compound  symmetry  system  functional  remark  result
CsVO2(SeO3)  P2_1, #4  (001) surface, O termination above Se and O, from the bulk band edges  HSE06 hybrid DFT  -  CBM depth below vacuum 3.59 eV
BaPtCd2  Cmcm, #63  -  r2SCAN meta-GGA  -  electric field gradient Vzz at Ba 7.91 ×10²¹ V/m²; asymmetry parameter of the electric field gradient at Ba 0.70; absolute value of the nuclear quadrupole coupling constant of barium 45.1 MHz; position of the highest-frequency peak in the barium NQR spectrum 24.4 MHz; electric field gradient Vzz at Cd 6.01 ×10²¹ V/m²; asymmetry parameter of the electric field gradient at Cd 0.51
Sc2W3Ge4  P2_1/c, #14  -  r2SCAN meta-GGA  -  density of states at the Fermi level with spin-orbit coupling 0.33 per eV per atom
CuAlGeTe4  I-4, #82  negative charge carriers (e⁻)  r2SCAN + spin-orbit coupling  The undoped crystal's own electrons and holes change the coefficient by 10 μV/K or more up to 10¹⁸ per cm³ at 300 K, up to 10¹⁹ at 600 K and up to 10²⁰ at 900 K, and the second set's often at heavier doping and lower temperature too. Those values, of which some even have their sign reversed, hang on the gap, and on giving electrons and holes the same relaxation time. r2SCAN usually makes a gap too narrow. HSE06 gives these bands a gap of 0.56 eV  S (600 K, doping 1e+18 cm⁻³) -21 μV K⁻¹; S (600 K, doping 1e+19 cm⁻³) -184 μV K⁻¹; S (600 K, doping 1e+20 cm⁻³) -124 μV K⁻¹; S (600 K, doping 1e+21 cm⁻³) -70 μV K⁻¹
ZrAuAl2  P4/mmm, #123  -  r2SCAN meta-GGA  -  D_calc 8.17 g/cc; cohesive energy 4.68 eV atom⁻¹; N(EF) 0.39 per eV per atom
β-Na2S2  P6_3/mmc, #194  -  r2SCAN meta-GGA  -  calculated band gap 1.60 eV
Pd6Si  P4/mmm, #123  under 4 GPa  PET-OMat-S (machine-learned potential)  -  atomic volume 15.1 Å3/atom
K3HF2  P-3m1, #164  -  rev-vdW-DF2  -  atomic volume 20.1 Å3/atom